Computed values

According to HSE, Cl2Tl (I41/a) has a high-frequency dielectric constant of 3.57, a refr. index of 1.89, a birefringence of 0.014, a reflectance in the transparent region below the gap of 0.095 and an electronic dipole polarizability of 10.1 Å³ per formula unit. According to r2SCAN+U, Ni13O42Sr18 (P1) has a formation energy from the elements of -2.05 eV atom⁻¹. At the r²SCAN level, a self-localized electron in delafossite copper(I) aluminate (R-3m) (remark: no self-trapped carrier was found) shows a self-trapping energy of 0.00 eV. According to r2SCAN with HSE06 band edges, Cl at the O position (ClO) in tetragonal yttrium orthotantalate (I41/a) (in the growth that favours it most) (remark: further charges may be stable) has a midgap formation energy of 1.27 eV. At the r2SCAN+rVV10 level, Im-3m W(110) on Cmcm SnSe(010) (remark: this method failed a lab check: work of separation) shows an interface separation energy of 2.01 J/m^2. At the HSE level, CSi7 (Pmm2) shows a minimum optical phonon frequency ω_min at the Γ point (imaginary modes negative) of 133.2 cm^-1. At the PBEsol + spin-orbit coupling level, LaPdTl (P-62m) shows a room-temperature resistivity of 80.0 μΩ cm. According to r²SCAN, CoRuSc6 (I4/mmm) has an imaginary dielectric function ε_2 (interband only) at 3 eV of 12 and an imaginary dielectric function ε_2 (interband only) at 5 eV of 6.8. According to r2SCAN + spin-orbit coupling, CaSn2S3 (I4/mmm) (remark: The undoped crystal's own electrons and holes change the coefficient by 10 μV/K or more up to 10¹⁹ per cm³ at 600 K and up to 10¹⁹ at 900 K, and the second set's often at heavier doping and lower temperature too. Those values hang on the gap, and on giving electrons and holes the same relaxation time. r2SCAN usually makes a gap too narrow. HSE06 gives these bands a gap of 0.47 eV) has an intrinsic σ/τ at room temperature of 0.010 ×10¹⁸ per Ω m s, an intrinsic σ/τ at 600 K of 0.52 ×10¹⁸ per Ω m s and an intrinsic σ/τ at 900 K of 2.3 ×10¹⁸ per Ω m s. At the PBEsol+DMFT level, FeS (P63/mmc) shows a largest screened d-shell local moment in the paramagnetic phase of 0.481 μ_B, a largest instantaneous d-shell magnetic moment of 1.723 μ_B and a quasiparticle mass enhancement 1/Z of 1.626. At the r2SCAN+U+rVV10 level, Br6CoMnRb2 (P-1) shows an atomic volume of 28.8 Å³ per atom. At the r2SCAN+rVV10 level, Tl3Ba2PaS6 (C2/m) shows a hull distance of 0.0 meV/atom, a cohesive energy of 4.63 eV atom⁻¹, a density of 6.05 g cm⁻³ and a DFT+SOC formation energy of -1.530 eV atom⁻¹. According to r2SCAN+rVV10 with HSE06 band edges, Fm-3m Pt(100) on Cmcm CaPtO3(011) (remark: this method failed a lab check: a barrier's change between two metals on one substrate) has an electron barrier height of 1.47 eV and a hole barrier height of 1.63 eV. At the PET-OMat-S (machine-learned potential) level, NaBe4Sb3 (R-3m) (remark: without LO-TO splitting) shows a maximum zone-center phonon frequency (no LO-TO splitting) of 510 cm^-1. According to r²SCAN, MgAu2Al2 (Pmmn) has a G of 42.2 GPa, a Young's modulus E of 111 GPa, a ν of 0.32, a density of 8.71 g cm⁻³, an inverse volume compressibility of 104 GPa and a universal anisotropy index A^U of 0.51. At the r2SCAN+rVV10 level, K5PaSe5 (C2/m) shows a principal EFG component V_zz at the Pa site of 35.9 ×10²¹ V/m² and a protactinium electric field gradient (EFG) asymmetry parameter of 0.19. According to r²SCAN, the (10-10) surface of BaH3NaPd (P63/mmc) (outermost layer half a layer of Na, subsurface 2 H, from the bulk band edges) has a surface EA of 1.10 eV. At the r²SCAN level, Ir2Ni2Rh (C2/m) shows a density of states at the Fermi level with spin-orbit coupling of 1.18 per eV per atom and a cohesive energy E_c including the spin-orbit interaction of 5.43 eV atom⁻¹. At the r2SCAN+rVV10 level, AuIn5Te8 (C2) shows an elastic constant C44 of 20.8 GPa, an elastic constant C55 of 9.1 GPa, an elastic constant C66 of 20.8 GPa, an elastic constant C15 of 0.0 GPa, an elastic constant C25 of 0.0 GPa and an elastic constant C35 of 0.1 GPa. According to r²SCAN, BaIn4Ir (Pmma) has a barium phonon band centre of 84 cm^-1, an iridium phonon band centre of 105 cm^-1 and an indium phonon band centre of 104 cm^-1. At the HSE12s level, ordered InAs0.25Sb0.75 (R3m) shows a theoretical E_gap of 0.00 eV. According to r2SCAN+rVV10 shifted to the HSE06 gap, ErRb2Se4Tb (P2/m) (remark: 4f levels left out) has a theoretical absorption edge offset above E_g of 0.76 eV, an optical absorption edge at 10 μm⁻¹ (direct transitions only) of 3.55 eV, a direct-transition absorption coefficient α(589 nm) of 0.00 per μm and an ideal solar conversion efficiency of a 0.5 micron thick PV cell without phonon-assisted absorption of 1.3 %. At the r2SCAN+rVV10 level, C7H8CdN4O5S (P21) shows an electron effective mass of 3.60 mₑ. According to HSE, Hf2N3Ru (Immm) has a minimum optical phonon frequency ω_min at the Γ point (imaginary modes negative) of 36.84 cm^-1.